r²SCAN gives U2Fe3Si5 (No. 72) a total spin moment of 0.00 μB per formula unit.